[r2SCAN] hexagonal La₂Rh₃Ge [P6₃/mmc]: conventional cell volume = 228.2 Å³, number of atoms in the cell = 12
[MACE-MPA-0 (machine-learned potential)] tetragonal VPd₂NiGe₂ [P4̄m2]: conventional cell volume (6 atoms) = 87.25 Å³
[MACE-MPA-0 (a learned potential that was trained on PBE), at its own relaxed structure and not DFT's] Zr2Ga [I4/mcm]: conventional cell volume (Z = 4) = 244.1 Å³
[r²SCAN+rVV10] rhombohedral Zr₂SnB [R3̄m]: conventional cell volume (hexagonal axes, 12 atoms) = 231.1 Å³
[r2SCAN] monoclinic Sc₂Ir₃Al₉ [C2/c]: conventional cell volume (56 atoms) = 889.3 Å³
[MACE-MPA-0 (machine-learned potential)] rhombohedral InBNSb [R3m]: conventional cell volume (hexagonal axes) = 216.8 Å³, number of atoms in the cell = 12
[r2SCAN] trigonal In₅GaN₅As [P3m1]: conventional cell volume = 199.6 Å³, number of atoms in the cell = 12
[MACE-MPA-0 (machine-learned potential)] LiYNCl [R3m]: conventional cell volume (hexagonal axes, 12 atoms) = 199.8 Å³, volume per atom = 16.65 Å³
[HSE12s] tetragonal BaPtSnSi₂ [I4mm]: conventional cell volume (Z = 2) = 219.6 Å³
[PET-OMat-S (machine-learned potential)] Ta3NbC4 [C2/m]: conventional cell volume (16 atoms) = 180.4 Å³
[PBEsol] Pb3Ge7 [I-4m2]: conventional cell volume (20 atoms) = 552.1 Å³
[r2SCAN] tetragonal Ti₂TaPd [P4/mmm]: conventional cell volume (4 atoms) = 65.57 Å³
[rigid-ion Morse (force field)] tetragonal Ba₂ZrGeO₆ [P4/mmm]: conventional cell volume = 134.7 Å³, number of formula units Z = 1, volume per atom = 13.47 Å³
[SevenNet-l3i5 (machine-learned potential)] L12 Fe₃Al [Pm3̄m]: conventional cell volume (Z = 1) = 48.52 Å³
[PBEsol] Lu2TiCoO6 [Fm-3m]: conventional cell volume = 422.8 Å³, number of atoms in the cell = 40, volume per atom = 10.57 Å³
[PET-OMAD-S (machine-learned potential)] monoclinic Si₃Se₄ [C2/m]: conventional cell volume (14 atoms) = 282.2 Å³
[PET-OMat-S (machine-learned potential)] orthorhombic Al₃AsP₂ [Cmc2₁]: conventional cell volume = 520.8 Å³, number of formula units Z = 4, volume per atom = 21.70 Å³
[PET-OMat-S (machine-learned potential)] trigonal NiZnSn₂ [P3̄m1]: conventional cell volume = 78.87 Å³, number of atoms in the cell = 4
[r2SCAN] trigonal SrMoF₆ [P312]: conventional cell volume (8 atoms) = 134.8 Å³
[r2SCAN] orthorhombic Li₄Mn₂Sb₃ [Cmc2₁]: conventional cell volume (36 atoms) = 760.7 Å³
[r2SCAN] rhombohedral Y₂Al₂C₃ [R3̄m]: conventional cell volume (hexagonal axes, 21 atoms) = 292.9 Å³, volume per atom = 13.95 Å³
[rev-vdW-DF2] monoclinic InGaTe [P2₁/m]: conventional cell volume = 172.0 Å³, number of formula units Z = 2
[MACE-MPA-0+D3(BJ) (machine-learned potential)] cubic LaPbAlTiO₆ [F4̄3m]: conventional cell volume = 462.6 Å³, number of formula units Z = 4, volume per atom = 11.57 Å³
[r2SCAN] tetragonal Pt₅Cu₄Ga [P4/mmm]: conventional cell volume (10 atoms) = 136.6 Å³, volume per atom = 13.66 Å³